Compound & Space group & Theory & Result \\
\hline
Sc2AuAl & P4/mmm & r²SCAN & Sc 3d contribution to N(E_F) in states per eV per Sc atom 0.72; Au 5d contribution to N(E_F) in states per eV per Au atom 0.13; Al 3p contribution to N(E_F) in states per eV per Al atom 0.28 \\
Y4Sb2AsSe & P2/m & r2SCAN+rVV10 & Y 4d contribution to N(E_F) in states per eV per Y atom 0.37; Sb 5s contribution to N(E_F) in states per eV per Sb atom 0.002; Sb 5p contribution to N(E_F) in states per eV per Sb atom 0.081; As 4s contribution to N(E_F) in states per eV per As atom 0.002; As 4p contribution to N(E_F) in states per eV per As atom 0.060; Se 4p contribution to N(E_F) in states per eV per Se atom 0.046 \\
Y2Au4In3 & P-3m1 & r²SCAN & Y 4d contribution to N(E_F) in states per eV per Y atom 0.61; Au 5d contribution to N(E_F) in states per eV per Au atom 0.079; In 5s contribution to N(E_F) in states per eV per In atom 0.075; In 5p contribution to N(E_F) in states per eV per In atom 0.36 \\
La4RhZn3 & P4/mmm & r²SCAN & La 5d contribution to N(E_F) in states per eV per La atom 1.34; La 4f contribution to N(E_F) in states per eV per La atom 0.13; Rh 4d contribution to N(E_F) in states per eV per Rh atom 0.35; Zn 3d contribution to N(E_F) in states per eV per Zn atom 0.022 \\
Nb5VRu4 & P4/mmm & r²SCAN & Nb 4d contribution to N(E_F) in states per eV per Nb atom 1.00; V 3d contribution to N(E_F) in states per eV per V atom 0.92; Ru 4d contribution to N(E_F) in states per eV per Ru atom 0.77 \\
InGa2Ge & R-3m & r²SCAN & In 5s contribution to N(E_F) in states per eV per In atom 0.097; In 5p contribution to N(E_F) in states per eV per In atom 0.36; Ga 4s contribution to N(E_F) in states per eV per Ga atom 0.083; Ga 4p contribution to N(E_F) in states per eV per Ga atom 0.31; Ge 4s contribution to N(E_F) in states per eV per Ge atom 0.045; Ge 4p contribution to N(E_F) in states per eV per Ge atom 0.41 \\
V3GeC2 & P63/mmc & r²SCAN & V 3d contribution to N(E_F) in states per eV per V atom 1.20; Ge 4s contribution to N(E_F) in states per eV per Ge atom 0.073; Ge 4p contribution to N(E_F) in states per eV per Ge atom 0.22; C 2p contribution to N(E_F) in states per eV per C atom 0.11 \\
Ni2PtCu2Zn2 & C2/m & r²SCAN & Ni 3d contribution to N(E_F) in states per eV per Ni atom 1.03; Pt 5d contribution to N(E_F) in states per eV per Pt atom 0.60; Cu 3d contribution to N(E_F) in states per eV per Cu atom 0.11; Zn 3d contribution to N(E_F) in states per eV per Zn atom 0.011 \\
Ra3PaO6 & R-3 & r²SCAN & Ra 6d contribution to N(E_F) in states per eV per Ra atom 0.085; Pa 6d contribution to N(E_F) in states per eV per Pa atom 0.006; Pa 5f contribution to N(E_F) in states per eV per Pa atom 0.27; O 2p contribution to N(E_F) in states per eV per O atom 0.58 \\
ZrTaNb & I4mm & r²SCAN & Zr 4d contribution to N(E_F) in states per eV per Zr atom 1.20; Ta 5d contribution to N(E_F) in states per eV per Ta atom 1.04; Nb 4d contribution to N(E_F) in states per eV per Nb atom 1.05 \\
Ti2MnNiIr2Ga2 & P-4m2 & r²SCAN & Ti 3d contribution to N(E_F) in states per eV per Ti atom 0.53; Mn 3d contribution to N(E_F) in states per eV per Mn atom 0.54; Ni 3d contribution to N(E_F) in states per eV per Ni atom 0.35; Ir 5d contribution to N(E_F) in states per eV per Ir atom 0.22; Ga 4s contribution to N(E_F) in states per eV per Ga atom 0.015; Ga 4p contribution to N(E_F) in states per eV per Ga atom 0.15 \\
Fe6Co & R-3 & r²SCAN & Fe 3d contribution to N(E_F) in states per eV per Fe atom 0.61; Co 3d contribution to N(E_F) in states per eV per Co atom 0.29 \\
Ba2Ag5Au3 & Ibam & r²SCAN & Ba 5d contribution to N(E_F) in states per eV per Ba atom 0.40; Ag 4d contribution to N(E_F) in states per eV per Ag atom 0.028; Au 5d contribution to N(E_F) in states per eV per Au atom 0.040 \\
MgPtSn2 & P21/m & r²SCAN & Pt 5d contribution to N(E_F) in states per eV per Pt atom 0.22; Sn 5s contribution to N(E_F) in states per eV per Sn atom 0.13; Sn 5p contribution to N(E_F) in states per eV per Sn atom 0.23 \\
Dy4BIBr4 & C2/m & r2SCAN+rVV10 & Dy 5d contribution to N(E_F) in states per eV per Dy atom 0.84; B 2p contribution to N(E_F) in states per eV per B atom 0.088; I 5p contribution to N(E_F) in states per eV per I atom 0.095; Br 4p contribution to N(E_F) in states per eV per Br atom 0.034 \\
Sc5Ni9Si7 & P-6 & r²SCAN & Sc 3d contribution to N(E_F) in states per eV per Sc atom 0.44; Ni 3d contribution to N(E_F) in states per eV per Ni atom 0.27; Si 3p contribution to N(E_F) in states per eV per Si atom 0.24 \\
CaZnGe & P63/mmc & r²SCAN & Ca 3d contribution to N(E_F) in states per eV per Ca atom 0.15; Zn 3d contribution to N(E_F) in states per eV per Zn atom 0.002; Ge 4s contribution to N(E_F) in states per eV per Ge atom 0.001; Ge 4p contribution to N(E_F) in states per eV per Ge atom 0.043 \\
Mg2ZrIn & P4/mmm & r²SCAN & Zr 4d contribution to N(E_F) in states per eV per Zr atom 1.38; In 5s contribution to N(E_F) in states per eV per In atom 0.004; In 5p contribution to N(E_F) in states per eV per In atom 0.19 \\
Ca5Au4Ge & P4/mmm & r²SCAN & Ca 3d contribution to N(E_F) in states per eV per Ca atom 0.52; Au 5d contribution to N(E_F) in states per eV per Au atom 0.044; Ge 4s contribution to N(E_F) in states per eV per Ge atom 0.032; Ge 4p contribution to N(E_F) in states per eV per Ge atom 0.41 \\
Ca3ZnIn3Ge2 & P-62m & r²SCAN & Ca 3d contribution to N(E_F) in states per eV per Ca atom 0.25; Zn 3d contribution to N(E_F) in states per eV per Zn atom 0.017; In 5s contribution to N(E_F) in states per eV per In atom 0.10; In 5p contribution to N(E_F) in states per eV per In atom 0.31; Ge 4s contribution to N(E_F) in states per eV per Ge atom 0.057; Ge 4p contribution to N(E_F) in states per eV per Ge atom 0.27 \\
Y5Fe2S2 & Cmcm & r²SCAN & Y 4d contribution to N(E_F) in states per eV per Y atom 0.58; Fe 3d contribution to N(E_F) in states per eV per Fe atom 0.64; S 3p contribution to N(E_F) in states per eV per S atom 0.070 \\
MnVTe3 & P21/m & r2SCAN+rVV10 & Mn 3d contribution to N(E_F) in states per eV per Mn atom 0.21; V 3d contribution to N(E_F) in states per eV per V atom 0.54; Te 5s contribution to N(E_F) in states per eV per Te atom 0.013; Te 5p contribution to N(E_F) in states per eV per Te atom 0.32 \\
La2YPt4Ga3 & P-4m2 & r²SCAN & La 5d contribution to N(E_F) in states per eV per La atom 0.71; La 4f contribution to N(E_F) in states per eV per La atom 0.087; Y 4d contribution to N(E_F) in states per eV per Y atom 0.58; Pt 5d contribution to N(E_F) in states per eV per Pt atom 0.37; Ga 4s contribution to N(E_F) in states per eV per Ga atom 0.042; Ga 4p contribution to N(E_F) in states per eV per Ga atom 0.47 \\
ErS2 & P4/nmm & r²SCAN & Er 5d contribution to N(E_F) in states per eV per Er atom 0.025; S 3p contribution to N(E_F) in states per eV per S atom 0.16 \\
Ti2Ni2Pt2ZnAl & P-4m2 & r²SCAN & Ti 3d contribution to N(E_F) in states per eV per Ti atom 1.06; Ni 3d contribution to N(E_F) in states per eV per Ni atom 0.89; Pt 5d contribution to N(E_F) in states per eV per Pt atom 0.30; Zn 3d contribution to N(E_F) in states per eV per Zn atom 0.008; Al 3p contribution to N(E_F) in states per eV per Al atom 0.34 \\
AuInGa4 & C2/m & r²SCAN & Au 5d contribution to N(E_F) in states per eV per Au atom 0.096; In 5s contribution to N(E_F) in states per eV per In atom 0.17; In 5p contribution to N(E_F) in states per eV per In atom 0.27; Ga 4s contribution to N(E_F) in states per eV per Ga atom 0.098; Ga 4p contribution to N(E_F) in states per eV per Ga atom 0.31 \\
Ca3NpHf2N6 & C2/m & r²SCAN & Ca 3d contribution to N(E_F) in states per eV per Ca atom 0.072; Np 6d contribution to N(E_F) in states per eV per Np atom 0.061; Np 5f contribution to N(E_F) in states per eV per Np atom 0.48; Hf 5d contribution to N(E_F) in states per eV per Hf atom 0.084; N 2p contribution to N(E_F) in states per eV per N atom 0.018 \\
MgV4Rh5 & P4/mmm & r²SCAN & V 3d contribution to N(E_F) in states per eV per V atom 1.16; Rh 4d contribution to N(E_F) in states per eV per Rh atom 0.40 \\
Fe2IrZn & P4/mmm & r²SCAN & Fe 3d contribution to N(E_F) in states per eV per Fe atom 0.45; Ir 5d contribution to N(E_F) in states per eV per Ir atom 0.45; Zn 3d contribution to N(E_F) in states per eV per Zn atom 0.014 \\
LaCoGe2 & Cmmm & r²SCAN & La 5d contribution to N(E_F) in states per eV per La atom 0.31; La 4f contribution to N(E_F) in states per eV per La atom 0.062; Co 3d contribution to N(E_F) in states per eV per Co atom 0.67; Ge 4s contribution to N(E_F) in states per eV per Ge atom 0.020; Ge 4p contribution to N(E_F) in states per eV per Ge atom 0.20 \\
La2Ni4AuAs3 & P-4m2 & r²SCAN & La 5d contribution to N(E_F) in states per eV per La atom 0.43; La 4f contribution to N(E_F) in states per eV per La atom 0.081; Ni 3d contribution to N(E_F) in states per eV per Ni atom 0.60; Au 5d contribution to N(E_F) in states per eV per Au atom 0.090; As 4s contribution to N(E_F) in states per eV per As atom 0.020; As 4p contribution to N(E_F) in states per eV per As atom 0.30 \\
CaLa2Y4 & R-3m & r²SCAN & Ca 3d contribution to N(E_F) in states per eV per Ca atom 0.41; La 5d contribution to N(E_F) in states per eV per La atom 0.54; La 4f contribution to N(E_F) in states per eV per La atom 0.086; Y 4d contribution to N(E_F) in states per eV per Y atom 0.87 \\